## ZrGeTe3Se in Cmc21
r²SCAN+rVV10 results
Vzz(Zr): -3.37 ×10²¹ V/m²
η of the EFG at Zr: 0.14
size of the Zr NMR quadrupolar coupling CQ: 14.3 MHz
highest pure quadrupole resonance frequency of zirconium: 4.28 MHz
Vzz(Ge): -12.1 ×10²¹ V/m²
η of the EFG at Ge: 0.08